AuMn2NaP2 [I4mm, no. 107], transition: Néel
functional: r2SCAN disordered spins, mean field
MFA antiferromagnetic ordering temperature T_N from disordered magnetic moments: 2097 K